Computed values

## tetragonal Al₂SnTe (space group No. 122)
PBEsol+D3 results
unit cell volume: 470.8 Å³
number of formula units Z: 4
volume per atom: 29.42 Å³